Simulation summary

PBEsol run on 3R-molybdenum disulphide, Rh-on-Mo substitution (RhMo), substituted fraction x = 1/16 finished: computed ε(lowest unoccupied) − ε(highest occupied) = 0.016 eV
r2SCAN run on Sc2Rh4CuPtB2 [I4/mmm] finished: average DOS within approximately ±0.4 eV of the Fermi level = 0.366 states/eV per atom, max. Γ phonon freq. (computed cell) = 694.0 cm^-1
r²SCAN shifted to the HSE06 gap run on Sr3CaGe2 [Ibam] finished: long-wavelength refractive index = 3.56, electronic part of the relative permittivity (εel) = 12.7, optical constant n at 589 nm = 4.06, Δn (long-wavelength limit) = 0.230, birefringence at 589 nm = 0.951, direct absorption onset at α = 1 μm⁻¹ = 0.99 eV
PBEsol run on LaLuH4 [P4/nmm], superlattice with a 2 + 2 repeat finished: phonon-limited in-plane resistivity ρab at 300 K = 15.53 μΩ·cm, 300 K lattice-scattering resistivity along c = 22.84 μΩ·cm, EPC constant λ = 0.248, electronic MFP λe (T = 300 K) = 9.579 nm